Simulation summary

Within SOGGA11, Bi4CdZnSr4 in Cm, no. 8 is found to have an E_mix (ref. Sr2CdBi2 and Sr2ZnBi2, both Cmc21) of 2.582 meV/atom.